Calculated properties

orthorhombic Ca5In2Sb6 (calcium indium antimonide) in Pbam, no. 55; r2SCAN+rVV10; field gradient Vzz (In) 6.86 ×10²¹ V/m²; field gradient's asymmetry (In) 0.34; quadrupole coupling size (In) 128 MHz; highest NQR line (In) 21.1 MHz